Simulation summary

NbCo2Pd (P4/mmm, tetragonal) by r2SCAN meta-GGA → abs(C_Q) for Co 6.34 MHz, highest NQR transition frequency for Co 1.33 MHz, V_zz(Pd) -2.76 ×10²¹ V/m², Pd-site field-gradient asymmetry parameter 0.00, abs(C_Q) for Pd 44.0 MHz, highest NQR transition frequency for Pd 13.2 MHz
MoSi7C8 (P3m1, trigonal), In at the Si position (site 4 of 7), 4.76% In doping by r2SCAN meta-GGA → unit-cell parameter a 3.109 Å, unit-cell edge length c 20.77 Å, average distance from the dopant site to its 4 nearest neighbors 2.148 Å, volume change per atom 2.102 %
Y2Sc3InN6 (P2/m, monoclinic), neutral vacant N site (next to 1 In, 3 Sc and 2 Y), relative to the pure elements, supercell of 24 atoms by GGA-PBEsol → ΔE_f 2.75 eV
(110) IrRhZnSi surface (F-43m, cubic), 10.4 Å thick layer by HSE06 hybrid DFT → electron work function 5.07 eV